{"formula": "WC-type NNb", "case": "dilute substitutional O impurity at the N site (O_N)", "xc": "DFT-r2SCAN", "heat of solution ΔH_sol at the solubility limit [eV]": 0.48, "volume change [Å³ per solute atom]": 0.5}